Computed values

sodium lead gallium fluoride NaPbGaF$_6$ (P312, no. 149) / DFT-r2SCAN / electron DOS mass m$_{de}$ 0.68 m_0 / N$_C$ (300 K) 1.4e+19 cm^-3 / energy of the next conduction band above the lowest one 1.64 eV / effective hole mass 1.2 m_0 / hole density-of-states effective mass 1.9 m_0 / VB effective density of states at 300 K 6.6e+19 cm^-3
Ag2SnTe2S (Cmc21) / r2SCAN+rVV10 / electron DOS mass m$_{de}$ 0.079 m_0 / N$_C$ (300 K) 5.6e+17 cm^-3 / energy of the next conduction band above the lowest one 0.77 eV / effective hole mass 1.1 m_0 / hole density-of-states effective mass 1.6 m_0 / VB effective density of states at 300 K 5.1e+19 cm^-3